[rev-vdW-DF2] ReTi2S2Se4 in P3m1: conventional cell volume (Z = 1) = 190.5 Å³
[DFT (r2SCAN)] CaRu4B4 in #142: unit cell volume = 828.7 Å³, number of atoms in the cell = 72
[DFT (PBEsol)] CsCl-type NiAl: volume of the conventional unit cell = 23.45 Å³, number of atoms in the cell = 2
[HSE03] Mn13CoIr2 in #123 (remark: doubtful: it relaxed to a cell whose proportions differ from the given one's by over 8%): unit-cell volume (Z = 1) = 258.0 Å³, volume per atom = 16.13 Å³
[r2SCAN+D4] CdAl4As2P2S in #6: cell volume (Z = 2) = 440.0 Å³
[r2SCAN+rVV10] LiSbO3 in #52: conventional cell volume = 214.6 Å³, number of atoms in the cell = 20, volume per atom = 10.73 Å³
[DFT (PBEsol)] TaNbN2 in #174: unit cell volume = 135.0 Å³, number of formula units Z = 3
[DFT (r2SCAN)] SrRhAl2 in #63: unit cell volume (Z = 4) = 353.3 Å³, volume per atom = 22.08 Å³
[DFT (r2SCAN)] CdPo in #216: conventional cell volume (Z = 4) = 307.8 Å³
[r2SCAN+U] LiVSiO4 in #62: volume of the conventional unit cell (28 atoms) = 277.5 Å³, volume per atom = 9.910 Å³
[vdW-DF-C09] ZrRuFeGe in F-43m: unit cell volume (16 atoms) = 229.5 Å³
[DFT (PBEsol)] WVSi3C5 in #156: volume of the unit cell = 110.2 Å³, number of formula units Z = 1, volume per atom = 11.02 Å³